DFT results

compound; symmetry; method; remark; result
CuC2NH2Br; P-1, triclinic; r2SCAN+rVV10; -; "first moment of the normalized copper partial phonon density of states 113 cm⁻¹; first moment of the normalized carbon partial phonon density of states 850 cm⁻¹; first moment of the normalized nitrogen partial phonon density of states 714 cm⁻¹; first moment of the normalized hydrogen partial phonon density of states 1669 cm⁻¹; first moment of the normalized bromine partial phonon density of states 106 cm⁻¹"
Er2(SeO3)3; P-1; r²SCAN; -; "first moment of the normalized erbium partial phonon density of states 131 cm⁻¹; first moment of the normalized selenium partial phonon density of states 265 cm⁻¹; first moment of the normalized oxygen partial phonon density of states 429 cm⁻¹"
Sr2CuFeO3S; P4/nmm, tetragonal; r²SCAN; -; "first moment of the normalized strontium partial phonon density of states 138 cm⁻¹; first moment of the normalized copper partial phonon density of states 93 cm⁻¹; first moment of the normalized iron partial phonon density of states 263 cm⁻¹; first moment of the normalized oxygen partial phonon density of states 370 cm⁻¹; first moment of the normalized sulfur partial phonon density of states 226 cm⁻¹"
La4NS3Cl3; P63mc, hexagonal; r²SCAN; -; "first moment of the normalized lanthanum partial phonon density of states 112 cm⁻¹; first moment of the normalized nitrogen partial phonon density of states 432 cm⁻¹; first moment of the normalized sulfur partial phonon density of states 203 cm⁻¹; first moment of the normalized chlorine partial phonon density of states 150 cm⁻¹"
InSiTe3; C2/m, monoclinic; r2SCAN+rVV10; -; "first moment of the normalized indium partial phonon density of states 94 cm⁻¹; first moment of the normalized silicon partial phonon density of states 332 cm⁻¹; first moment of the normalized tellurium partial phonon density of states 99 cm⁻¹"
RhSi; P21/c, monoclinic; r²SCAN; -; "phonon band centre 248 cm⁻¹; Debye temperature from the mean phonon frequency 476 K; largest gap in the vibrational density of states (VDOS) 0 cm⁻¹; zero-point vibrational energy (ZPVE) 46.2 meV/atom; specific heat at constant volume at 298 K 0.334 J/g·K"
SrTiGe2O7; C2, monoclinic; r²SCAN; -; "first moment of the normalized strontium partial phonon density of states 150 cm⁻¹; first moment of the normalized titanium partial phonon density of states 313 cm⁻¹; first moment of the normalized germanium partial phonon density of states 297 cm⁻¹; first moment of the normalized oxygen partial phonon density of states 456 cm⁻¹"
Lu3Ni6Si2; Im-3m, cubic; r²SCAN; -; "first moment of the normalized lutetium partial phonon density of states 108 cm⁻¹; first moment of the normalized nickel partial phonon density of states 189 cm⁻¹; first moment of the normalized silicon partial phonon density of states 295 cm⁻¹"
ordered CdTe0.75S0.25; Pmn21, orthorhombic; r2SCAN+rVV10; -; "first moment of the normalized cadmium partial phonon density of states 95 cm⁻¹; first moment of the normalized tellurium partial phonon density of states 108 cm⁻¹; first moment of the normalized sulfur partial phonon density of states 242 cm⁻¹"
NiSeS; P213, cubic; r²SCAN; -; "first moment of the normalized nickel partial phonon density of states 164 cm⁻¹; first moment of the normalized selenium partial phonon density of states 171 cm⁻¹; first moment of the normalized sulfur partial phonon density of states 270 cm⁻¹"
zincospiroffite (Zn2Te3O8); -; r²SCAN; -; "first moment of the normalized zinc partial phonon density of states 171 cm⁻¹; first moment of the normalized tellurium partial phonon density of states 182 cm⁻¹; first moment of the normalized oxygen partial phonon density of states 425 cm⁻¹"
CsTlI4; P21/c; r2SCAN+rVV10; -; "first moment of the normalized cesium partial phonon density of states 38 cm⁻¹; first moment of the normalized thallium partial phonon density of states 80 cm⁻¹; first moment of the normalized iodine partial phonon density of states 65 cm⁻¹"
D022 TaAl3; I4/mmm, tetragonal; r²SCAN; -; "phonon band centre 255 cm⁻¹; Debye temperature from the mean phonon frequency 490 K; largest gap in the vibrational density of states (VDOS) 0 cm⁻¹; zero-point vibrational energy (ZPVE) 47.5 meV/atom; specific heat at constant volume at 298 K 0.332 J/g·K"
ZnIn2SeS3; P1, triclinic; r2SCAN+rVV10; -; "first moment of the normalized zinc partial phonon density of states 145 cm⁻¹; first moment of the normalized indium partial phonon density of states 127 cm⁻¹; first moment of the normalized selenium partial phonon density of states 152 cm⁻¹; first moment of the normalized sulfur partial phonon density of states 252 cm⁻¹"
Mg5Al7O16; P2/m, monoclinic; r²SCAN; -; "first moment of the normalized magnesium partial phonon density of states 352 cm⁻¹; first moment of the normalized aluminum partial phonon density of states 396 cm⁻¹; first moment of the normalized oxygen partial phonon density of states 491 cm⁻¹"
ε1-Cu3Ge; -; r²SCAN; -; "first moment of the normalized copper partial phonon density of states 143 cm⁻¹; first moment of the normalized germanium partial phonon density of states 155 cm⁻¹"
L12 NbIr3; -; r²SCAN; -; "first moment of the normalized niobium partial phonon density of states 188 cm⁻¹; first moment of the normalized iridium partial phonon density of states 144 cm⁻¹"
Rb2CuTaSe4; Fddd, orthorhombic; r2SCAN+rVV10; -; "first moment of the normalized rubidium partial phonon density of states 68 cm⁻¹; first moment of the normalized copper partial phonon density of states 130 cm⁻¹; first moment of the normalized tantalum partial phonon density of states 158 cm⁻¹; first moment of the normalized selenium partial phonon density of states 141 cm⁻¹"
Ba3Cu2O4F2; I4/mmm, tetragonal; r²SCAN; -; "first moment of the normalized barium partial phonon density of states 111 cm⁻¹; first moment of the normalized copper partial phonon density of states 209 cm⁻¹; first moment of the normalized oxygen partial phonon density of states 338 cm⁻¹; first moment of the normalized fluorine partial phonon density of states 173 cm⁻¹"
ordered CrSe1.5S0.5; P3m1, trigonal; r2SCAN+rVV10; -; "phonon band centre 209 cm⁻¹; Debye temperature from the mean phonon frequency 400 K; largest gap in the vibrational density of states (VDOS) 27 cm⁻¹; zero-point vibrational energy (ZPVE) 38.8 meV/atom; specific heat at constant volume at 298 K 0.364 J/g·K"
Ba10MnRu4O20; I4/mmm; r2SCAN+U; -; "first moment of the normalized barium partial phonon density of states 109 cm⁻¹; first moment of the normalized manganese partial phonon density of states 281 cm⁻¹; first moment of the normalized ruthenium partial phonon density of states 237 cm⁻¹; first moment of the normalized oxygen partial phonon density of states 336 cm⁻¹"
HgCd4O5; C2/m; r²SCAN; -; "first moment of the normalized mercury partial phonon density of states 87 cm⁻¹; first moment of the normalized cadmium partial phonon density of states 128 cm⁻¹; first moment of the normalized oxygen partial phonon density of states 303 cm⁻¹"
V3Te2; I4/mmm; r2SCAN+rVV10; -; "first moment of the normalized vanadium partial phonon density of states 192 cm⁻¹; first moment of the normalized tellurium partial phonon density of states 112 cm⁻¹"
CaFeTeO6; P-31c, trigonal; r2SCAN+U; Force constants that were fitted to randomly displaced supercells do give a clearly imaginary mode, which these waves may have missed; "first moment of the normalized calcium partial phonon density of states 194 cm⁻¹; first moment of the normalized iron partial phonon density of states 301 cm⁻¹; first moment of the normalized tellurium partial phonon density of states 240 cm⁻¹; first moment of the normalized oxygen partial phonon density of states 447 cm⁻¹"